First-principles data

We ran r2SCAN+rVV10 on monoclinic rubidium uranium plutonium telluride Rb₂U₂PuTe₆ (space group No. 12) and found that its effective hole mass parallel to b is 2.0 m₀ and its hole effective mass along [100] is 3.5 m₀.
When tetragonal intermetallic CaCoZnGa₂ (space group No. 123) is calculated with r2SCAN, the unscreened Drude ħω_p is 3.49 eV, the minimum unscreened plasma energy over polarizations is 3.25 eV, the energy of the lowest plasmon mode is 12.98 eV, the αs (opaque sample) is 53 %, the VLT (10 nm film) is 22 % and the hyperbolic bandwidth is 0.00 eV.
We ran r2SCAN on monoclinic bismuth zirconium sulfide BiZrS₂ (space group No. 15) and found that its product of resistivity and electron mean free path along the least favourable axis is 21.5 ×10⁻¹⁶ Ω m².
When Au8In2Ga (space group Immm) is calculated with r2SCAN, the formation enthalpy is -0.12 eV/atom.
When tetragonal mercury beryllium sulfide Hg₃BeS₄ (space group No. 121) is calculated with r2SCAN, the rigidity modulus is 22 GPa and the elastic modulus is 60 GPa.
When rhombohedral palladium sulfide Pd₃S₈ (space group No. 148) (temperature: 800, phases: crystal) is calculated with r2SCAN+rVV10, the mean atomic volume of the crystalline phase from first-principles MD at 800 K is 18.61 Å^3/atom.
When rhombohedral intermetallic BaMg₂Ag₂Sn₂ (space group No. 166) is calculated with r2SCAN, the ωp is 3.54 eV, the Fermi velocity vF (rms) is 6.62 ×10⁵ m/s, the λ × ρ0 is 27.5 ×10⁻¹⁶ Ω m², the smallest intraband plasma frequency is 2.71 eV, the plasma frequency along the direction where it is highest is 3.88 eV and the resistivity × MFP along the best axis is 23.3 ×10⁻¹⁶ Ω m².
We ran r2SCAN on monoclinic intermetallic TiCu₆Zn (space group No. 12) and found that its electric field gradient Vzz at Ti is -2.70 ×10²¹ V/m², its asymmetry parameter η of the Ti EFG tensor is 0.47, its absolute value of eQV_zz/h at the titanium nucleus is 16.1 MHz, its highest Ti NQR frequency is 3.37 MHz, its electric field gradient Vzz at Zn is 1.80 ×10²¹ V/m² and its asymmetry parameter η of the Zn EFG tensor is 0.74.
We ran r2SCAN on triclinic Er₄(Te₄O₁₀)(SO₄)₄ (space group No. 2) and found that its incompressibility is 27 GPa.
When 3C-SiC(001) with a ZrSi₂ overlayer is calculated with r2SCAN, the interface energy per unit area is 2.14 J m-2.
When nitrogen at an interstitial site in 2H-tungsten(IV) selenide is calculated with DD-RSH-CAM, the no-phonon line energy for hole trapping by the defect in charge state -1 is 0.78 eV, the dFC (hole capture, initial charge state -1) is 0.09 eV, the average phonon energy for hole capture in charge state -1 is 30 meV, the Huang–Rhys factor S (lower bound, hole capture, q = -1) is 3.1, the classical NMP hole-capture barrier (initial charge state -1) is 1.22 eV and the photoluminescence peak energy for radiative recombination of a valence-band hole with the defect in charge state -1 is 0.68 eV.
We ran r2SCAN+rVV10 on rhombohedral Cd₃HgS₃Te (space group No. 160) and found that its formation enthalpy is -0.59 eV/atom.
When rhombohedral zinc hafnium zirconium nitride ZnHfZrN₃ (space group No. 160) is calculated with r2SCAN, the mass density is 7.94 g/cm^3, the decomposition energy ΔEd (compound minus competing phases) is 121 meV/atom, the cohesive energy (E_coh) is 6.00 eV/atom and the density of states at the Fermi energy is 0.24 per eV per atom.
When a neutral indium monovacancy (next to 2 N) in orthorhombic In₆NPSb₄ (space group No. 25) (cell size N_atoms = 24) is calculated with SCAN+rVV10, the near-Fermi-level density of states (DOS, window half-width ≈ 0.4 eV) is 0.289 states/eV per atom.
When Nb3Se4 (space group P63/m) is calculated with r2SCAN, the electron-phonon resistivity at 300 K is 380.0 μΩ·cm.
When Hg3Se2Br2 (space group C2/m) is calculated with RPBE (remark: it relaxed far from the starting structure), the formation enthalpy is -0.27 eV/atom.
We ran r2SCAN on tetragonal intermetallic FeRhAl₂ (space group No. 123) and found that its formation enthalpy is -0.66 eV/atom.
When monoclinic C₄H₅N₂O₃P (space group No. 14) is calculated with r2SCAN+rVV10, the n(C 2p) per atom summed over filled states is 2.8, the normalized first moment of the occupied C 2p projected density of states about the VBM is -5.20 eV, the n(H 1s) per atom summed over filled states is 0.6, the normalized first moment of the occupied H 1s projected density of states about the VBM is -6.43 eV, the n(P 3p) per atom summed over filled states is 1.4 and the normalized first moment of the occupied P 3p projected density of states about the VBM is -5.98 eV.
We ran HSE06 on germanium replacing lanthanum complexed with hydrogen at an interstitial site in A-lanthanum(III) oxide (remark: the host may rearrange around Ge_La–H_i(0)) and found that its metastable (1+/0) defect level above the top of the valence band is 2.51 eV, its metastable (1+/0) defect level below the bottom of the conduction band is 2.80 eV, its metastable (0/1-) defect level above the top of the valence band is 4.75 eV and its metastable (0/1-) defect level below the bottom of the conduction band is 0.55 eV.
We ran r2SCAN+rVV10 with HSE06 band edges on SnF₃(111) (Fm3̄m) on an InSiTe₃(0001) (P3̄1m) substrate and found that its VBO (SnF₃ − InSiTe₃) is -1.60 eV and its CBO (SnF₃ − InSiTe₃) is 1.50 eV.
We ran r2SCAN on orthorhombic intermetallic HfZr₃Ni₂ (space group No. 42) and found that its rigidity modulus is 25.1 GPa, its elastic modulus is 70.7 GPa, its Poisson's ratio is 0.41, its mass density is 8.69 g/cm^3, its bulk modulus under hydrostatic loading is 127 GPa and its universal anisotropy index A^U is 1.1.
We ran r2SCAN+rVV10 on rhombohedral yttrium tin iodide Y₂SnI₂ (space group No. 166) and found that its energy above hull (E_hull) is 0.0 meV/atom, its cohesive energy (E_coh) is 4.33 eV/atom, its mass density is 5.22 g/cm^3 and its formation energy with SOC is -1.311 eV/atom.
When non-crystalline In–Sn–Zn–O (23.1 at.% In, 11.5 at.% Sn, 3.8 at.% Zn and 61.5 at.% O) is calculated with r2SCAN+rVV10 (remark: a learned potential made the glass; this method failed its lab check; its conductivities tend to be low), the thermal conductivity at 100 K from Allen-Feldman theory is 0.454 W/(m·K), the thermal conductivity at 150 K from Allen-Feldman theory is 0.596 W/(m·K), the thermal conductivity at 200 K from Allen-Feldman theory is 0.695 W/(m·K), the thermal conductivity at 250 K from Allen-Feldman theory is 0.762 W/(m·K), the thermal conductivity at 400 K from Allen-Feldman theory is 0.865 W/(m·K) and the thermal conductivity at 500 K from Allen-Feldman theory is 0.896 W/(m·K).
We ran r2SCAN on monoclinic Cu₃SiSe₂S₂ (space group No. 5) and found that its hyperbolic bandwidth is 0.00 eV and its mean imaginary dielectric constant ε₂ due to interband transitions at wavelengths of 800 to 2500 nm is 5.0.
We ran r2SCAN+U on LaCeBr6 (space group P-6) and found that its effective hole mass along the crystallographic c axis is 12 m₀.
We ran r2SCAN+D4 on a (100)-oriented tetragonal cadmium zinc oxide CdZn₂O₃ surface (space group No. 119) (9.9 Å thick layer) and found that its surface ionization potential (IP) is 5.80 eV.
We ran r2SCAN+rVV10 on TiN(001) on N-ended TaN(11−21) (ε-TaN structure) and found that its interfacial work of separation is 2.13 J m-2, its work of adhesion (capped at twice the metal surface energy) is 2.13 J m-2, its contact angle (CA) is 78.7 degrees and its interlayer distance at the interface is 1.78 Å.
When monoclinic strontium silver sulfide Sr₆Ag₂S (space group No. 14) is calculated with r2SCAN, the calculated band gap is 0.00 eV.
We ran r2SCAN on tetragonal rubidium iron iridium arsenide RbFeIrAs₂ (space group No. 119) and found that its density of states at the Fermi level with spin-orbit coupling is 0.12 per eV per atom.
We ran r2SCAN+rVV10 with HSE06 band edges on S on Se's site in Sr4Se3S (space group R-3m) (site 6c at 0 0 0.25, in the growth that favours it most) and found that its defect formation enthalpy with the Fermi energy at midgap is 0.06 eV.
When NaCdPO4 (space group Pnma) is calculated with r2SCAN, the electric field gradient Vzz at Na is 1.25 ×10²¹ V/m², the asymmetry parameter η of the Na EFG tensor is 0.84, the absolute value of eQV_zz/h at the sodium nucleus is 3.15 MHz, the highest Na NQR frequency is 1.75 MHz, the electric field gradient Vzz at Cd is 8.46 ×10²¹ V/m² and the asymmetry parameter η of the Cd EFG tensor is 0.06.
When tetragonal cesium thallium vanadium selenide Cs₂TlVSe₄ (space group No. 121) (under uniaxial strain of -1.5% in the [110] direction) is calculated with MACE-MPA-0+D3(BJ) (machine-learned potential) (remark: without LO-TO splitting), the highest optical phonon frequency at Γ is 362 cm^-1.